Calculated properties

Mg1 Sc1 Zr1 [P4/nmm] by MACE-MPA-0 (machine-learned potential) → softest optical mode frequency at q = 0 (negative if unstable) 65.75 cm-1